DFT results

r2SCAN gives Ni2PdCuN [P4/mmm] a site moments (Ni) of 0.40 μB, a site moments (Pd) of 0.16 μB and a site moments (N) of 0.04 μB.

r2SCAN gives Sc2FeCu [P4/mmm] a site moments (Sc) of -0.29 μB and a site moments (Fe) of 2.38 μB.

r2SCAN predicts that tetragonal LaFe9Al4 [No. 140] has a site moments (La) of -0.33 μB and a site moments (Al) of -0.14 μB.

r²SCAN+rVV10 gives Mn2CrSe6 [C2/m] a site moments (Mn) of 3.22 μB and a site moments (Cr) of 2.77 μB.

r2SCAN gives rhombohedral Cu2Mn3TiS8 [No. 166] a site moments (Cu) of -0.12 μB, a site moments (Mn) of 3.60 μB and a site moments (Ti) of 0.28 μB.

r2SCAN gives Fe6Si2B [P-62m] a site moments (Si) of -0.10 μB and a site moments (B) of -0.18 μB.

r2SCAN gives Hf2MnCo3 [P63/mmc] a site moments (Hf) of -0.37 μB, a site moments (Mn) of 2.81 μB and a site moments (Co) of 1.30 μB.

r2SCAN gives tetragonal Rh2NiSn [No. 139] a site moments (Rh) of 0.32 μB and a site moments (Ni) of 0.97 μB.

r2SCAN predicts that tetragonal MnFe2GeH [No. 123] has a site moments (Mn) of 2.67 μB, a site moments (Fe) of 2.33 μB and a site moments (Ge) of -0.15 μB.

r2SCAN predicts that orthorhombic Zr2PdGa [No. 38] has a site moments (Pd) of 0.04 μB.

r2SCAN predicts that triclinic Pd8PtAu3 [No. 2] has a site moments (Pt) of 0.39 μB.

r²SCAN+U+rVV10 gives monoclinic TlAgMnBr5 [No. 15] a site moments (Ag) of -0.16 μB and a site moments (Mn) of 4.31 μB.